* tetragonal SnAu₂Tb₂ (space group P4/mbm): r2SCAN meta-GGA (remark: 4f levels left out) hull distance 41 meV/atom, electronic density of states at the Fermi level N(E_F) 0.39 per eV per atom, bare linear specific-heat coefficient γ_b 4.55 mJ/(mol K²), crystallographic density D_x 11.76 g cm⁻³, heat of formation with spin-orbit effects included -0.943 eV atom⁻¹
* rhombohedral Al₄Cu₂Co (space group R3̄m): PBEsol+DMFT γ 12.642 mJ/(mol K²)